We ran r²SCAN+rVV10 on MnPdI (space group No. 160) and found that its largest atomic moment is 4.03 μB, its magnetisation is 0.00 T and its size of the spin polarisation at Fermi level is 0.0 %. When U3Pt2Si4 (space group No. 189) is calculated with r²SCAN (remark: the magnetic order is undecided), the largest atomic moment is 2.33 μB, the magnetisation is 0.18 T, the size of the spin polarisation at Fermi level is 23 % and the lead of parallel spins over the best other order is -16 meV per magnetic atom. When Rb2NaVF6 (space group Fm-3m) is calculated with r²SCAN+U, the largest atomic moment is 1.54 μB and the lead of parallel spins over the best other order is 0.0 meV per magnetic atom. When Mn2FeBe3 (space group No. 166) is calculated with r²SCAN, the largest atomic moment is 3.33 μB, the magnetisation is 0.00 T, the size of the spin polarisation at Fermi level is 0.0 % and the lead of parallel spins over the best other order is -73.1 meV per magnetic atom. When Rh2Sn (space group No. 62) is calculated with r²SCAN, the largest atomic moment is 0.21 μB, the magnetisation is 0.08 T, the size of the spin polarisation at Fermi level is 21 % and the lead of parallel spins over the best other order is 4 meV per magnetic atom. We ran HSE06 on ordered MnSe0.4S0.6 (space group No. 160) and found that its largest atomic moment is 4.34 μB, its magnetisation is 0.00 T and its lead of parallel spins over the best other order is -105 meV per magnetic atom. When Mn2Co5As (space group No. 123) is calculated with r²SCAN, the largest atomic moment is 3.47 μB, the magnetisation is 1.90 T, the size of the spin polarisation at Fermi level is 2 % and the lead of parallel spins over the best other order is 159 meV per magnetic atom. When EuNb4S5 (space group No. 187) is calculated with r²SCAN (remark: the magnetic order is undecided), the largest atomic moment is 7.04 μB, the magnetisation is 0.53 T, the size of the spin polarisation at Fermi level is 13 % and the lead of parallel spins over the best other order is 0.0 meV per magnetic atom. We ran r²SCAN on YMn8Al4 (space group No. 119) and found that its largest atomic moment is 3.51 μB, its magnetisation is 0.00 T, its size of the spin polarisation at Fermi level is 0.0 % and its lead of parallel spins over the best other order is -195 meV per magnetic atom. We ran r²SCAN on Na4CoS4 (space group No. 114) and found that its largest atomic moment is 2.73 μB and its magnetisation is 0.00 T. We ran r²SCAN+U+rVV10 on CoOF (cobalt oxyfluoride) (space group No. 59) and found that its largest atomic moment is 2.94 μB, its magnetisation is 0.00 T and its lead of parallel spins over the best other order is -213.4 meV per magnetic atom. When ordered Ta1.5Nb1.5Au (space group No. 155) is calculated with r²SCAN (remark: the magnetic order is undecided), the largest atomic moment is 0.15 μB, the magnetisation is 0.11 T, the size of the spin polarisation at Fermi level is 17 % and the lead of parallel spins over the best other order is 2 meV per magnetic atom.